rhenium aluminum silicide ReAlSi (I4mm); LDA; unit cell volume (6 atoms): 79.40 Å³
simple cubic Bi (Pm-3m); r2SCAN; unit cell volume (1 atom): 34.52 Å³; volume per atom: 34.52 Å³
aluminum tantalum tungsten nitride Al3TaW3N8 (Cmcm); r2SCAN; unit cell volume: 577.2 Å³; number of formula units Z: 4
C6H3Br3N2 (Pca21); r²SCAN+rVV10; unit cell volume (Z = 4): 835.0 Å³
Mn5BeTe6 (Cm); MACE-MPA-0 (machine-learned potential) (remark: not the ground state); unit cell volume: 749.0 Å³; number of atoms in the cell: 24
CaF2-type nickel disilicide; LDA; unit cell volume (Z = 4): 153.7 Å³
rubidium indium sulfide RbIn3S5 (P2/m); r²SCAN+rVV10; unit cell volume: 662.3 Å³; number of atoms in the cell: 27
La3Si3Sb (Immm); r2SCAN; unit cell volume: 792.4 Å³; number of formula units Z: 4
TaRh5 intermetallic (P-62m); r²SCAN+SOC; unit cell volume: 85.55 Å³; number of formula units Z: 1; volume per atom: 14.26 Å³
gallium tin selenide GaSnSe2 (P3m1); rev-vdW-DF2; unit cell volume (Z = 2): 217.3 Å³; volume per atom: 27.16 Å³
calcium yttrium sulfide CaYS2 (P4/mmm); PBEsol; unit cell volume: 84.03 Å³; number of atoms in the cell: 4; volume per atom: 21.01 Å³
DyH2 (Fm-3m); r2SCAN; unit cell volume (Z = 4): 148.9 Å³; volume per atom: 12.41 Å³
Cs3Pt intermetallic (P63/mcm); r²SCAN+D3; unit cell volume: 602.7 Å³; number of atoms in the cell: 8
Be4GeS6 (I-42d); HSE06; unit cell volume: 712.8 Å³; number of atoms in the cell: 44
BaAuAgSn2 intermetallic (F222); PBEsol; unit cell volume: 518.1 Å³; number of atoms in the cell: 20
MgHgZn2Te4 (P-4m2); PBEsol; unit cell volume: 246.6 Å³; number of formula units Z: 1